Calculated properties

At the r2SCAN meta-GGA level, Ag$_{6}$AlMg$_{8}$ in R$\bar{3}$, no. 148 shows an ε″ (interband, 0.5 eV) of 91, an ε″ (interband, 0.75 eV) of 30, an ε″ (interband, 1 eV) of 20, an ε″ (interband, 1.25 eV) of 21, an ε″ (interband, 1.5 eV) of 18 and an ε″ (interband, 2 eV) of 11.
According to r2SCAN meta-GGA, Co$_{4}$GaSi$_{3}$Sr$_{2}$ in P4mm, no. 99 has an ε″ (interband, 3 eV) of 12 and an ε″ (interband, 5 eV) of 5.7.
At the r2SCAN meta-GGA level, AuGe$_{3}$Y$_{2}$ in Fmmm, no. 69 shows an ε″ (interband, 3 eV) of 13 and an ε″ (interband, 5 eV) of 7.6.
At the r2SCAN meta-GGA level, BiCeO$_{2}$Y in I4mm, no. 107 shows an ε″ (interband, 3 eV) of 4.5 and an ε″ (interband, 5 eV) of 7.7.
According to r2SCAN meta-GGA, AlB$_{2}$Ru$_{5}$Ta$_{2}$ in P4/mbm, no. 127 has an ε″ (interband, 0.5 eV) of 42, an ε″ (interband, 0.75 eV) of 16, an ε″ (interband, 1 eV) of 15, an ε″ (interband, 1.25 eV) of 14, an ε″ (interband, 1.5 eV) of 15 and an ε″ (interband, 2 eV) of 21.
According to r2SCAN meta-GGA, Ca$_{3}$La$_{3}$Pd$_{4}$ in Amm2, no. 38 has an ε″ (interband, 0.5 eV) of 78, an ε″ (interband, 0.75 eV) of 39, an ε″ (interband, 1 eV) of 37, an ε″ (interband, 1.25 eV) of 30, an ε″ (interband, 1.5 eV) of 21 and an ε″ (interband, 2 eV) of 15.
At the r2SCAN meta-GGA level, Ge$_{2}$Ru$_{3}$SiY$_{3}$ in P$\bar{6}$2m, no. 189 shows an ε″ (interband, 3 eV) of 13 and an ε″ (interband, 5 eV) of 8.9.
At the r2SCAN meta-GGA level, Au$_{2}$SnSr in P6$_{3}$/mmc, no. 194 shows an ε″ (interband, 3 eV) of 9.8 and an ε″ (interband, 5 eV) of 4.4.
At the r2SCAN meta-GGA level, AgPd$_{2}$Sn in Fm$\bar{3}$m, no. 225 shows an ε″ (interband, 3 eV) of 5.8 and an ε″ (interband, 5 eV) of 5.4.
According to r2SCAN meta-GGA, SrMg2PtIn in I4mm has an ε″ (interband, 0.5 eV) of 73, an ε″ (interband, 0.75 eV) of 38, an ε″ (interband, 1 eV) of 27, an ε″ (interband, 1.25 eV) of 19, an ε″ (interband, 1.5 eV) of 16 and an ε″ (interband, 2 eV) of 9.0.
At the r2SCAN meta-GGA level, MgRu2Ge2 in P4/mbm shows an ε″ (interband, 3 eV) of 10 and an ε″ (interband, 5 eV) of 12.
According to r2SCAN meta-GGA, ZrTiMn2 in P4/mmm has an ε″ (interband, 3 eV) of 14 and an ε″ (interband, 5 eV) of 9.0.